Simulation summary

BaSi7P10 in P1, no. 1, substitutional As impurity at the Si site, site at 0.41 0.3 0.74, multiplicity 1, Wyckoff letter a
functional: r²SCAN with HSE06 band edges
(+/0) thermodynamic transition level above the valence band edge: 1.13 eV
donor ionization energy (+/0): 0.25 eV

SiSe2 in I4/mcm, no. 140, substitutional Al impurity at the Si site
functional: r²SCAN+rVV10 with HSE06 band edges
acceptor ionization energy (0/-): 0.74 eV
(0/-) thermodynamic transition level below the conduction band edge: 1.76 eV